Computed values

cubic RuSi(110)/orthorhombic Ca3GeO(121) stack by r2SCAN+rVV10 => W_sep 2.10 J/m², smallest cross-interface atomic separation 2.54 Å, interfacial dipole 3.11 eV
rhombohedral HgIn(01-12)/cubic CoSi2(111) stack by r2SCAN+rVV10 => W_sep 1.59 J/m², smallest cross-interface atomic separation 2.59 Å, work function of HgIn minus that of CoSi2 -1.18 eV